Crystal, Symmetry, System, Theory, Remark, Result
double perovskite TaYBa2O6, Fm-3m, V_O defect, hybrid DFT (HSE06), "further charges may be stable; The perfect crystal gains by a distortion that a defect or a carrier set off in another calculation, so it is probably unstable at 0 K, and these numbers are for the undistorted form", (+2/+1) double donor level above the valence band 3.35 eV; (+2/+1) double donor level below the conduction band 1.61 eV; (+1/0) donor level above the valence band 4.16 eV; (+1/0) donor level below the conduction band 0.80 eV
Ge7Si9, Pm, "B on Ge's site, site 1b at 0.38 0.5 1.0", hybrid DFT (HSE06), -, (0/-1) acceptor level above the valence band 0.02 eV; (0/-1) acceptor level below the conduction band 0.97 eV
ordered Ga1.5Al0.5O3, R-3, Si_Al defect, r2SCAN with HSE06 band edges, further charges may be stable, (+1/0) donor level above the valence band 5.25 eV; (+1/0) donor level below the conduction band 0.02 eV
Cd2MgS3, Imm2, V_Mg defect, r2SCAN with HSE06 band edges, further charges may be stable, (+4/+2) transition level above the valence band 0.10 eV; (+4/+2) transition level below the conduction band 2.67 eV; (-1/-2) double acceptor level above the valence band 1.59 eV; (-1/-2) double acceptor level below the conduction band 1.19 eV
anatase TiO2, -, P_i defect, hybrid DFT (HSE06), -, (+5/+4) transition level above the valence band 3.56 eV; (+5/+4) transition level below the conduction band 0.11 eV
ordered CuGa0.5Al0.5Se2, I-42m, V_Se defect, r2SCAN with HSE06 band edges, -, (+2/0) transition level above the valence band 0.24 eV; (+2/0) transition level below the conduction band 1.13 eV
m-VLaO4, -, Mg_La defect, hybrid DFT (HSE06), -, (+3/+2) triple donor level above the valence band 0.66 eV; (+3/+2) triple donor level below the conduction band 4.49 eV; (+2/+1) double donor level above the valence band 1.14 eV; (+2/+1) double donor level below the conduction band 4.01 eV; (+1/-1) transition level above the valence band 1.58 eV; (+1/-1) transition level below the conduction band 3.57 eV
GaScMgO4, Imma, Li_Mg defect, DD-RSH-CAM, further charges may be stable, (0/-1) acceptor level above the valence band 2.26 eV; (0/-1) acceptor level below the conduction band 4.16 eV
NaCl-type BaTe, -, Ba_i defect, r2SCAN+rVV10 with HSE06 band edges, further charges may be stable, (+2/+1) double donor level above the valence band 2.07 eV; (+2/+1) double donor level below the conduction band 0.24 eV
defect chalcopyrite Ga2ZnSe4, -, Se_Zn defect, DD-RSH-CAM, -, (+2/+1) double donor level above the valence band 0.35 eV; (+2/+1) double donor level below the conduction band 2.64 eV; (+1/0) donor level above the valence band 0.83 eV; (+1/0) donor level below the conduction band 2.16 eV; (0/-1) acceptor level above the valence band 2.08 eV; (0/-1) acceptor level below the conduction band 0.91 eV
Sr2GeO4, P2_1/c, "F_O defect, site 4e at 0.14 0.17 0.14", hybrid DFT (HSE06), -, (+1/-1) transition level above the valence band 3.92 eV; (+1/-1) transition level below the conduction band 1.60 eV
ordered CdTe0.5Se0.5, I-42d, F_Te defect, r2SCAN+rVV10 with HSE06 band edges, -, (+1/-1) transition level above the valence band 1.29 eV; (+1/-1) transition level below the conduction band 0.18 eV
beta-SiC, -, V_Si-C_Si, hybrid DFT (HSE06), C_Si–v_Si can rearrange into a lower defect, (0/-1) acceptor level above the valence band 1.51 eV; (0/-1) acceptor level below the conduction band 0.72 eV
Tb2SiCl2, P-3m1, N_Si defect, r2SCAN+rVV10 with HSE06 band edges, 4f levels left out, (+1/0) donor level above the valence band 0.18 eV; (+1/0) donor level below the conduction band 0.01 eV
stannite CdCu2SiTe4, I-42m, Mg_Cu defect, hybrid DFT (HSE06), -, (+1/0) donor level above the valence band 1.27 eV; (+1/0) donor level below the conduction band 0.02 eV
berlinite (AlPO4), P3121, "N on O's site, site 6c at 0.16 0.74 0.78", hybrid DFT (HSE06), -, (+1/0) donor level above the valence band 1.34 eV; (+1/0) donor level below the conduction band 6.37 eV; (0/-1) acceptor level above the valence band 3.66 eV; (0/-1) acceptor level below the conduction band 4.05 eV